Crystal; Symmetry; System; Functional; Remark; Formation energy with Fermi level in mid gap [eV]
AgPS; Pnma; Ag vacancy, in the growth that favours it most; r2SCAN with HSE06 band edges; -; 0.37
Mg2GeSiN4; No. 31; Mg vacancy defect, optimal growth conditions for forming the defect; r2SCAN with HSE06 band edges; -; 4.78
Mg2V2O7; P-1; interstitial Mg, in the growth that favours it most; r2SCAN with HSE06 band edges; further charges may be stable; 0.36
AuGaS2; No. 9; Au vacancy defect, optimal growth conditions for forming the defect; r2SCAN with HSE06 band edges; -; -0.21
C2H4CdN8O2; No. 2; O vacancy defect, chemical potentials from equilibrium with the compound's decomposition products, position 2i, (x, y, z) = (0.15, 0.42, 0.7); r2SCAN+rVV10 with HSE06 band edges; -; 1.32
SrMg3SiN4; No. 88; C-for-N substitution, Wyckoff site 16f, x = 0.05, y = 0.08, z = 0.2, optimal growth conditions for forming this defect; r2SCAN with HSE06 band edges; -; 1.49
LaInS3; No. 62; N-for-S substitution, Wyckoff position 4c at (0.48, 0.25, 0.12), growth conditions giving the defect its lowest formation energy; r2SCAN with HSE06 band edges; -; 2.58
Cu2GaAlSe4; No. 121; Ga-on-Al antisite, optimal growth conditions for forming the defect; r2SCAN with HSE06 band edges; -; -0.01
TlLuTe2; R-3m; Pb on Tl's site, in the growth that favours it most; r2SCAN+rVV10 with HSE06 band edges; further charges may be stable; 0.91
Y6SeO12; No. 148; N-for-O substitution, 18f site at (0.04, 0.18, 0.89), in equilibrium with the host's decomposition products; r2SCAN with HSE06 band edges; -; 4.99
Li7TaO6; No. 146; O self-interstitial, optimal growth conditions for forming the defect; r2SCAN with HSE06 band edges; -; 2.08
Ca4(CN2)N2; No. 62; N vacancy defect, Wyckoff position 4c at (0.5, 0.25, 0.62), growth conditions giving the defect its lowest formation energy; r2SCAN with HSE06 band edges; further charges may be stable; 0.80